When F-43m AlSb(110) on I-42d ZnGeP2(110) is calculated with r2SCAN+rVV10 with HSE06 band edges, the valence offset (film less substrate) is 0.10 eV and the conduction offset (film less substrate) is -0.22 eV.
When Fm-3m Rb2O (110) on top of R-3m TlSbTe2 (10-14) is calculated with r2SCAN+rVV10 with HSE06 band edges, the valence offset (film less substrate) is -1.47 eV and the conduction offset (film less substrate) is 1.16 eV.
When Cmc21 Si2N2O (110) on top of F-43m AlP (110) is calculated with r2SCAN+rVV10 with HSE06 band edges, the valence offset (film less substrate) is -1.33 eV and the conduction offset (film less substrate) is 3.06 eV.
When F-43m CuCl (110) on top of F-43m ZnS (110) is calculated with r2SCAN+rVV10 with HSE06 band edges (remark: not checked against measurements), the valence offset (film less substrate) is 0.91 eV and the conduction offset (film less substrate) is -0.13 eV.
When P-4m2 AlGaAs2(112) [zincblende (110)] on I23 Bi12GeO20(110) is calculated with r2SCAN+rVV10 with HSE06 band edges, the valence offset (film less substrate) is 1.47 eV.
We ran r2SCAN+rVV10 with HSE06 band edges on P21/c Ca3WO6 (10-1) on top of P-4m2 HgCdTe2 (100) [zincblende (110)] and found that its valence offset (film less substrate) is -2.76 eV and its conduction offset (film less substrate) is 1.42 eV.
We ran r2SCAN+rVV10 with HSE06 band edges on P42/mnm SnO2 (100) on top of Pna21 MgSiN2 (100) and found that its valence offset (film less substrate) is -1.03 eV and its conduction offset (film less substrate) is -3.77 eV.
When P42/nmc HgI2(001) on Fm-3m PbSe(100) is calculated with r2SCAN+rVV10 with HSE06 band edges, the valence offset (film less substrate) is -1.63 eV.
We ran r2SCAN+rVV10 with HSE06 band edges on C2/m Y2Si2O7(110) on F-43m ZnTe(110) and found that its valence offset (film less substrate) is -2.93 eV and its conduction offset (film less substrate) is 1.66 eV.
When Fd-3m Ge (111) on top of F-43m BN (110), coincidence cell 2 is calculated with r2SCAN+rVV10 with HSE06 band edges, the valence offset (film less substrate) is 2.85 eV and the conduction offset (film less substrate) is -2.27 eV.
We ran r2SCAN+rVV10 with HSE06 band edges on P-3m1 La2O2S (0001) on top of Cmcm Ta3N5 (001) and found that its valence offset (film less substrate) is -0.90 eV and its conduction offset (film less substrate) is 0.94 eV.
We ran r2SCAN+rVV10 with HSE06 band edges on P42/mnm ZnF2 (101) on top of P63/mmc WS2 (0001) and found that its valence offset (film less substrate) is -3.93 eV and its conduction offset (film less substrate) is 0.717 eV.
We ran r2SCAN+rVV10 with HSE06 band edges on P21 HfZrO4 (001) [ferroelectric hafnia (100)] on top of Pca21 ZrO2 (100) and found that its valence offset (film less substrate) is -0.03 eV and its conduction offset (film less substrate) is 0.19 eV.
When Cc Cu2GeS3 (010) on top of P-1 In4Sn3O12 (001) is calculated with r2SCAN+rVV10 with HSE06 band edges, the valence offset (film less substrate) is 2.57 eV and the conduction offset (film less substrate) is 1.02 eV.
When Pnma YF3 (010) on top of F-43m ZnS (110) is calculated with r2SCAN+rVV10 with HSE06 band edges, the valence offset (film less substrate) is -4.23 eV and the conduction offset (film less substrate) is 2.68 eV.
When I4/mmm SrO2 (001) on top of Fm-3m GeTe (110) is calculated with r2SCAN+rVV10 with HSE06 band edges, the valence offset (film less substrate) is -1.82 eV and the conduction offset (film less substrate) is 2.61 eV.
We ran r2SCAN+rVV10 with HSE06 band edges on P63mc GaN (11-20) on top of Fd-3m Si (100) and found that its valence offset (film less substrate) is -2.21 eV and its conduction offset (film less substrate) is -0.126 eV. In experiments on the interface of GaN with Si, the valence band offset is 1.8 eV (in size) and the conduction band offset is 0.5 eV (in size).
When C2/m SrBi2O4 (100) on top of Fm-3m MgS (100) is calculated with r2SCAN+rVV10 with HSE06 band edges, the valence offset (film less substrate) is -0.62 eV and the conduction offset (film less substrate) is -0.93 eV.
We ran r2SCAN+rVV10 with HSE06 band edges on Pnma GeSe (001) on top of P-4m2 Si3Ge (112) [diamond structure (110)] and found that its valence offset (film less substrate) is -0.23 eV and its conduction offset (film less substrate) is 0.28 eV.
We ran r2SCAN+rVV10 with HSE06 band edges on Ibam Ba2ZnAs2 (010) on top of Fm-3m BaSe (100) and found that its valence offset (film less substrate) is 1.61 eV and its conduction offset (film less substrate) is 0.0620 eV.
We ran r2SCAN+rVV10 with HSE06 band edges on P63/mmc MoTe2 (0001) on top of Pnma SnS (100) and found that its valence offset (film less substrate) is -0.355 eV.
When F-43m InSb (100) on top of P21/c TaON (11-1) is calculated with r2SCAN+rVV10 with HSE06 band edges, the valence offset (film less substrate) is 3.04 eV and the conduction offset (film less substrate) is 0.0501 eV.
We ran r2SCAN+rVV10 with HSE06 band edges on P-3m1 Ho2O2Se(01-11) on R-3m RbLuS2(10-11) (remark: 4f levels left out) and found that its valence offset (film less substrate) is 0.69 eV and its conduction offset (film less substrate) is 0.42 eV.
When P-43n Ag3PO4 (110) on top of P63/m Ba4Ta2O9 (10-10) is calculated with r2SCAN+rVV10 with HSE06 band edges, the valence offset (film less substrate) is 0.00677 eV and the conduction offset (film less substrate) is -3.82 eV.